formula & space group & system & theory & volume [Å^3/atom] \\
\hline
Al7P2BiSb4 & R3m & - & PET-OMat-S (machine-learned potential) & 27.8 \\
Sn$_{4}$PbGeSi$_{2}$ & Cm, monoclinic & +3% biaxial strain in the (001) plane & BEEF-vdW & 32.8 \\
CrTi$_{6}$O$_{12}$ & P$\bar{1}$, triclinic & - & r2SCAN+U & 10.1 \\
SrMg$_{4}$Ag$_{2}$ & P4$_{2}$/mnm, tetragonal & - & PET-MAD-S 1.6 (machine-learned potential) & 23.7 \\